r²SCAN gives hafnium nickel silicide (HfNi4Si2) in P42/mnm, #136 a hull distance of 73 meV atom⁻¹, an atomisation energy per atom of 5.54 eV per atom, a density of states at the Fermi energy of 0.63 per eV per atom, a Sommerfeld parameter γ from the bare DOS at EF of 10.43 mJ/(mol K²), a calculated density of 9.03 g/cm3 and a formation energy E_f calculated with spin–orbit coupling (SOC) of -0.640 eV per atom.

r²SCAN gives the Fe-Mn-Al compound Fe2MnAl in P4/mmm, #123 a hull distance of 141 meV atom⁻¹, an atomisation energy per atom of 4.08 eV per atom, a density of states at the Fermi energy of 0.52 per eV per atom, a Sommerfeld parameter γ from the bare DOS at EF of 4.88 mJ/(mol K²) and a calculated density of 6.26 g/cm3.

r²SCAN predicts that the Sr-Rh-Pd-Ga compound SrRh2PdGa4 in R-3m, #166 has a hull distance of 93 meV atom⁻¹, an atomisation energy per atom of 4.15 eV per atom, a density of states at the Fermi energy of 0.42 per eV per atom, a Sommerfeld parameter γ from the bare DOS at EF of 8.00 mJ/(mol K²) and a calculated density of 7.79 g/cm3.

r²SCAN+rVV10 predicts that cesium chromium telluride (CsCr5Te8) in C2/m, #12 has a hull distance of 0.0 meV atom⁻¹, an atomisation energy per atom of 3.42 eV per atom, a density of states at the Fermi energy of 0.21 per eV per atom, a Sommerfeld parameter γ from the bare DOS at EF of 7.0 mJ/(mol K²), a calculated density of 6.10 g/cm3 and a formation energy E_f calculated with spin–orbit coupling (SOC) of -0.586 eV per atom.

r²SCAN gives the Pt-Au-Zn compound Pt5AuZn6 in Cmmm, #65 a hull distance of 1 meV atom⁻¹, an atomisation energy per atom of 3.95 eV per atom, a density of states at the Fermi energy of 0.19 per eV per atom, a Sommerfeld parameter γ from the bare DOS at EF of 5.4 mJ/(mol K²), a calculated density of 15.06 g/cm3 and a formation energy E_f calculated with spin–orbit coupling (SOC) of -0.540 eV per atom.

r²SCAN predicts that the Sc-Pd-Zn compound Sc6Pd2Zn in Immm, #71 has a hull distance of 54 meV atom⁻¹, an atomisation energy per atom of 4.25 eV per atom, a density of states at the Fermi energy of 1.02 per eV per atom, a Sommerfeld parameter γ from the bare DOS at EF of 21.60 mJ/(mol K²) and a calculated density of 4.84 g/cm3.

r²SCAN predicts that the La-Cu-Al compound La2Cu2Al in Immm, #71 has a hull distance of 9 meV atom⁻¹, an atomisation energy per atom of 4.14 eV per atom, a density of states at the Fermi energy of 1.00 per eV per atom, a Sommerfeld parameter γ from the bare DOS at EF of 11.80 mJ/(mol K²) and a calculated density of 6.38 g/cm3.

r²SCAN predicts that the Ca-Cu-Ga compound Ca2Cu5Ga5 in Pmmm, #47 has a hull distance of 52 meV atom⁻¹, an atomisation energy per atom of 3.44 eV per atom, a density of states at the Fermi energy of 0.32 per eV per atom, a Sommerfeld parameter γ from the bare DOS at EF of 9.0 mJ/(mol K²) and a calculated density of 6.33 g/cm3.